Computed values

| compound | space group | method | result |
|---|---|---|---|
| Hf2Te4Ti | No. 12 | r²SCAN | mean-field estimate of the ordering temperature 215 K; magnon band width 117 meV |
| Ba(VO)2(PO4)2 | P21/c | r2SCAN+U | mean-field estimate of the ordering temperature 11 K; Curie–Weiss temperature -4.3 K; magnon band width 5.9 meV; maximum magnon velocity v_max 1.8 km/s; minimum spin-wave velocity 0.49 km/s |
| As2CaCuO7 | No. 14 | r2SCAN+U | mean-field estimate of the ordering temperature 34 K; Curie–Weiss temperature -33 K; magnon band width 18 meV; maximum magnon velocity v_max 12 km/s; minimum spin-wave velocity 1.1 km/s |
| CrNa3O8P2 | No. 12 | r2SCAN+U | mean-field estimate of the ordering temperature 8.5 K; Curie–Weiss temperature -6.7 K |
| PbCu6O2(SeO3)2Cl5 | C2/m | r2SCAN+U+rVV10 | mean-field estimate of the ordering temperature 122 K; Curie–Weiss temperature -36 K; magnon band width 62 meV; maximum magnon velocity v_max 5.4 km/s; minimum spin-wave velocity 3.1 km/s |
| Fe2S3V | No. 11 | r²SCAN | mean-field estimate of the ordering temperature 2090 K; Curie–Weiss temperature -526 K; magnon band width 699 meV; maximum magnon velocity v_max 35 km/s |
| MnSr2Te3 | No. 62 | r²SCAN | mean-field estimate of the ordering temperature 148 K; Curie–Weiss temperature -184 K; magnon band width 17 meV |
| NbRu4V3 | No. 123 | r²SCAN | mean-field estimate of the ordering temperature 183 K; Curie–Weiss temperature 183 K; magnon band width 289 meV |